DFT results

compound; symmetry; case; theory; remark; result
rhombohedral Hf₂MgLiB₅; R3̄m, no. 166; -; r²SCAN; -; net magnetization 0.0 μ_B/atom
SrPdGe3; I4mm; (001) surface, ending in Sr over Ge; r²SCAN; -; work function Φ 2.3 eV
cubic Rb₃PSe₄; I4̄3m, no. 217; -; LDA; -; conduction-band effective mass 0.61 mₑ
monoclinic PdY₂SrO₆; P2₁/c, no. 14; -; HSE06; -; calculated band gap E_g 3.4 eV
rhombohedral Sc₄SbS₃; R3̄m, no. 166; -; r²SCAN; -; net magnetization 0.0 μ_B/atom
Cs3SbF8; P63mc; -; r²SCAN; -; energy separation between the two highest valence bands 0.05 eV
tetragonal Pa₂MnCoO₈; I4̄, no. 82; -; r²SCAN+U; -; "m(Co) 2.91 μ_B; m(Mn) -3.26 μ_B"
melt-quenched amorphous Hf₂Si₂N₂O₅; -; C_N, average over sites; r²SCAN; "the same calculation in HSE06 failed its lab check in oxides; a learned potential made the glass"; "(2+/+) thermodynamic transition level above the valence band edge 0.80 eV; (+/0) thermodynamic transition level above the valence band edge 0.85 eV; (0/-) thermodynamic transition level above the valence band edge 1.21 eV; (2+/0) thermodynamic transition level above the valence band edge 0.83 eV; (+/-) thermodynamic transition level above the valence band edge 1.03 eV; (2+/-) thermodynamic transition level above the valence band edge 0.95 eV"
Ga2TeSe4; I4/m; -; r²SCAN+rVV10; -; V/N 26 A^3/atom
tetragonal Ga₂GeSe; I4̄2d, no. 122; 600 K; r²SCAN; -; "percentage ratio of third-order to harmonic forces under classical thermal sampling 26; 4ph percentage of the scattering rate of heat-carrying modes 17; wave-like tunneling share of κ_L in percent 5"
orthorhombic SnPdS; Pca2₁, no. 29; electrons in the conduction band; HSE06 with spin–orbit coupling; -; "thermoelectric power (TEP) at 600 K with doping of 1e+18 per cubic centimetre -194 μV/K; thermoelectric power (TEP) at 600 K with doping of 1e+19 per cubic centimetre -317 μV/K; thermoelectric power (TEP) at 600 K with doping of 1e+20 per cubic centimetre -177 μV/K; thermoelectric power (TEP) at 600 K with doping of 1e+21 per cubic centimetre -63 μV/K"
C6H7IO3; P21; -; HSE06; -; calculated band gap E_g 3.6 eV
rhombohedral Co₂Ti₃WP₆O₂₄; R3, no. 146; -; r²SCAN+U; -; bulk modulus K 136 GPa
tetragonal TiAlLiSe₄; I4̄, no. 82; -; SevenNet-l3i5+D3(BJ) (machine-learned potential); -; lowest ω_opt(Γ) (< 0 if imaginary) 64.58 cm⁻¹
melt-quenched amorphous Al₂₂.₆Si₁₆.₃O₅₀.₁N₁₁; -; -; r²SCAN+rVV10; a learned potential made the glass; "site-averaged Al Born charge 2.74 e; site-averaged N Born charge -2.10 e; site-averaged O Born charge -1.79 e; site-averaged Si Born charge 3.14 e"
orthorhombic CsCmMo₂O₈; Pccm, no. 49; -; r²SCAN; -; calculated min. direct gap 3.59 eV